| Crystal | Space group | Method | Remark | Result |
|---|---|---|---|---|
| F8SbTa | #12 | PBE+D3(BJ) | - | unit cell volume (20 atoms) 300.3 Å³; volume per atom 15.02 Å³ |
| NNbS | #11 | r2SCAN+rVV10 | - | unit cell volume (6 atoms) 103.7 Å³ |
| ScAl3Ga2N6 | P3m1 | HSE06 hybrid DFT | - | unit cell volume 136.2 Å³; number of formula units Z 1 |
| CdCu2SSiTe3 | #8 | SevenNet-0 (machine-learned potential) | - | unit cell volume 419.1 Å³; number of atoms in the cell 16 |
| FeRuSb6 | #12 | r2SCAN+rVV10 | - | unit cell volume 797.4 Å³; number of atoms in the cell 32; volume per atom 24.92 Å³ |
| Sn4SSe2Te | Pm | rev-vdW-DF2 | - | unit cell volume (8 atoms) 225.1 Å³; volume per atom 28.14 Å³ |
| As2Ga4InP3 | #1 | GFN1-xTB (tight binding) | - | unit cell volume 233.4 Å³; number of atoms in the cell 10 |
| TlScO2 | R-3m | PET-OMat-S (machine-learned potential) | - | unit cell volume (hexagonal axes, Z = 3) 180.5 Å³ |
| GeSnSSe | R3m | DFT (PBEsol) | - | unit cell volume (hexagonal axes) 273.7 Å³; number of formula units Z 3; volume per atom 22.80 Å³ |
| Ni4Sc11Zn9 | #65 | r2SCAN meta-GGA | - | unit cell volume 830.4 Å³; number of atoms in the cell 48; volume per atom 17.30 Å³ |
| MoAl | Cmmm | DFT-LDA | - | unit cell volume (4 atoms) 58.81 Å³ |
| O6Sr2TaTi | #123 | DFT (PBEsol) | - | unit cell volume (10 atoms) 124.8 Å³ |
| GeSb2Se2Te2 | #166 | PET-OMat-S (machine-learned potential) | - | unit cell volume (hexagonal axes, Z = 3) 576.5 Å³; volume per atom 27.45 Å³ |
| alpha-CoI2 | - | r2SCAN+rVV10 | - | unit cell volume (Z = 1) 91.56 Å³ |
| I4PbSn | #10 | PBE+D3(BJ) | - | unit cell volume 245.3 Å³; number of atoms in the cell 6 |
| CuGa5Y | #123 | DFT (PBEsol) | - | unit cell volume 122.5 Å³; number of formula units Z 1 |
| TiV3W8 | #115 | DFT (PBEsol) | - | unit cell volume (12 atoms) 196.6 Å³ |
| CsCu3Se4Ti | #40 | DFT (PBE) | - | unit cell volume 938.9 Å³; number of atoms in the cell 36 |
| As3F3In2Sc2 | #5 | PET-MAD-S 1.6+D3(BJ) (machine-learned potential) | - | unit cell volume 431.8 Å³; number of formula units Z 2 |
| FeLiS2 | #122 | PET-OMat-S (machine-learned potential) | - | unit cell volume 297.2 Å³; number of atoms in the cell 16; volume per atom 18.57 Å³ |
| BiCa2Na2Sb | #99 | PBEsol+D3(BJ) | - | unit cell volume 193.7 Å³; number of atoms in the cell 6 |
| Al4GeSnTe2 | #82 | HSE06 hybrid DFT | - | unit cell volume 456.1 Å³; number of atoms in the cell 16 |
| GaIn9Mg2 | #123 | r2SCAN meta-GGA | - | unit cell volume (12 atoms) 291.6 Å³ |
| AgCu2 | #71 | r2SCAN meta-GGA | doubtful: it relaxed to a cell whose proportions differ from the given one's by over 8% | unit cell volume 80.68 Å³; number of formula units Z 2; volume per atom 13.45 Å³ |